First-principles data

Task: estimate the DFT (r2SCAN) result for IrIn2 (space group Fddd, orthorhombic).
Answer: energy above the convex hull 29 meV per atom, cohesive energy E_c 4.23 eV per atom, N(E_F) 0.49 per eV per atom, band-structure Sommerfeld coefficient γ_band 3.48 mJ/(mol K²), mass per unit volume 11.69 g/cm^3 and formation enthalpy with spin-orbit coupling -0.241 eV per atom

Task: estimate the DFT (r2SCAN) result for Pt12Cu3Al (space group P4/mmm, tetragonal).
Answer: energy above the convex hull 12 meV per atom, cohesive energy E_c 5.49 eV per atom, N(E_F) 0.80 per eV per atom, band-structure Sommerfeld coefficient γ_band 30.2 mJ/(mol K²), mass per unit volume 18.31 g/cm^3 and formation enthalpy with spin-orbit coupling -0.260 eV per atom

Task: estimate the DFT (r2SCAN) result for Ba2RhPt3Sn4 (space group P-4m2, tetragonal).
Answer: energy above the convex hull 11 meV per atom, cohesive energy E_c 4.77 eV per atom, N(E_F) 0.54 per eV per atom, band-structure Sommerfeld coefficient γ_band 12.7 mJ/(mol K²), mass per unit volume 9.94 g/cm^3 and formation enthalpy with spin-orbit coupling -0.790 eV per atom

Q: What does DFT (r2SCAN) give for NbPdP2 (space group Pnma, orthorhombic)?
A: The energy above the convex hull is 27 meV per atom, the cohesive energy E_c is 5.10 eV per atom, the N(E_F) is 0.22 per eV per atom, the band-structure Sommerfeld coefficient γ_band is 2.08 mJ/(mol K²) and the mass per unit volume is 7.23 g/cm^3.

Q: What does DFT (r2SCAN) give for Sr2IrPt3Ge4 (space group P-4m2)?
A: The energy above the convex hull is 19 meV per atom, the cohesive energy E_c is 5.13 eV per atom, the N(E_F) is 0.39 per eV per atom, the band-structure Sommerfeld coefficient γ_band is 9.1 mJ/(mol K²), the mass per unit volume is 10.72 g/cm^3 and the formation enthalpy with spin-orbit coupling is -0.788 eV per atom.

Q: What does DFT (r2SCAN) give for CrAu14Ge (space group Amm2, orthorhombic)?
A: The energy above the convex hull is 50 meV per atom, the cohesive energy E_c is 3.43 eV per atom, the N(E_F) is 0.33 per eV per atom, the band-structure Sommerfeld coefficient γ_band is 12.5 mJ/(mol K²), the mass per unit volume is 17.14 g/cm^3 and the formation enthalpy with spin-orbit coupling is 0.024 eV per atom.

Task: estimate the DFT (r2SCAN) result for Pu2Mo3Si4 (space group P2_1/c, monoclinic).
Answer: energy above the convex hull 0.0 meV per atom, cohesive energy E_c 5.23 eV per atom, N(E_F) 0.79 per eV per atom, band-structure Sommerfeld coefficient γ_band 16.74 mJ/(mol K²), mass per unit volume 9.70 g/cm^3 and formation enthalpy with spin-orbit coupling -0.574 eV per atom

Q: What does DFT (r2SCAN) give for PdGe13Si17P (space group P1, triclinic)?
A: The energy above the convex hull is 62 meV per atom, the cohesive energy E_c is 4.27 eV per atom, the N(E_F) is 0.14 per eV per atom, the band-structure Sommerfeld coefficient γ_band is 10.9 mJ/(mol K²) and the mass per unit volume is 3.85 g/cm^3.